Computed values

[DFT (LDA)] tetragonal Sc-Rh-Zn compound Sc2RhZn in P4/mmm (remark: doubtful): average vF = 3.638 10⁵ m/s